| formula | space group | functional | unit cell volume [Å³] | number of atoms in the cell |
|---|---|---|---|---|
| monoclinic Ag5Fe3Al2O10 | Pm, No. 6 | r²SCAN | 264.6 | 20 |